crystal	symmetry	system	method	remark	result
cesium rubidium potassium hydride Cs2Rb3KH6	C2/m	-	r²SCAN+rVV10	-	volume per atom 27.3 Å³/atom
As2 Ba2 Ge1	P2_1/c	S substituting for As (S_As), 4e site at (0.24, 0.6, 0.66), most favorable growth conditions for the defect	r²SCAN+rVV10 with HSE06 band edges	further charges may be stable	defect formation energy at mid-gap 1.23 eV
C1 Co2 Ni14 Si16	P1	NSP calculation	DFT (r2SCAN)	-	formation energy -0.37 eV per atom
lautite (CuAsS)	Pnma	-	r²SCAN+rVV10	only rough, in a semimetal	E_p,mid/E_p,max of the three principal plasma energies 0.55
Ba-Ag-In compound BaAgIn6	P4/mmm	-	hybrid DFT (HSE06)	-	calculated band gap E_g 0.00 eV
silver palladium tin fluoride Ag2PdSnF8	P-1	(1 0 0) face, Ag-terminated, with F beneath, from the bulk band edges	hybrid DFT (HSE06)	-	VBM depth below vacuum 7.72 eV
orthorhombic bismuth sulphide	-	-	r²SCAN with spin–orbit coupling	The undoped crystal's own electrons and holes change the coefficient by 10 μV/K or more up to 10¹⁸ per cm³ at 900 K, and the second set's often at heavier doping and lower temperature too. Those values hang on the gap, and on giving electrons and holes the same relaxation time. r2SCAN usually makes a gap too narrow	undoped a-axis Seebeck coefficient at 600 K -664 μV K⁻¹; undoped a-axis Seebeck coefficient at 900 K -440 μV K⁻¹; b-axis Seebeck coefficient α_b (undoped, T = 600 K) -361 μV K⁻¹; b-axis Seebeck coefficient α_b (undoped, T = 900 K) -325 μV K⁻¹; undoped c-axis Seebeck coefficient at 600 K -210 μV K⁻¹; undoped c-axis Seebeck coefficient at 900 K -158 μV K⁻¹
thorium tellurite (Th(TeO3)2)	P2_1/c	-	DFT (r2SCAN)	-	electron Fröhlich coupling constant 3.77; electron polaron binding energy 211 meV; average energy of the polar longitudinal-optic modes 53 meV